Computed values

r²SCAN gives tetragonal CaCuMgVSe4 (space group P4/nmm, #129) a mean atomic volume of 21.1 Å^3/atom. r²SCAN predicts that orthorhombic BaLu2S4 (space group Pnma, #62) (absolute temperature 600 K) has a wavenumber below which modes carry 50% of the heat in a polycrystal with 100 nm grains of 50 cm^-1 and a wavenumber below which modes carry 90% of the heat in a polycrystal with 100 nm grains of 108 cm^-1. r2SCAN with HSE06 band edges predicts that a S_Zn center in monoclinic Mg2ZnS3 (space group Cc, #9) (in the growth limit that most favours this defect) has a formation energy with the Fermi level at midgap of 2.28 eV. r2SCAN+rVV10 predicts that stannite-type copper cadmium tin selenide (face: (0 0 1)) has a surface energy of the most stable (001) termination of 0.40 J/m².